At the DFT-PBE level, Sc2AlRuO6 (R3) (remark: another spin order may be lower) shows a magnetic moment of 1.0 μB per formula unit. At the DFT-r2SCAN level, TaSi2P2SeS (Pnma, no. 62) shows a total spin moment of 0.00 μB/formula unit.